According to r2SCAN meta-GGA, CuCd(SeO3)2 (P21/c) has a dE_g/dP of -6.4 meV/GPa, a computed change in band gap per unit volumetric strain of 0.25 eV, a computed dE_g^dir/d ln V of 0.23 eV, a logarithmic derivative of the magnetic moment with respect to volume of 0.05 and a bulk modulus −V(∂P/∂V) of 38.6 GPa.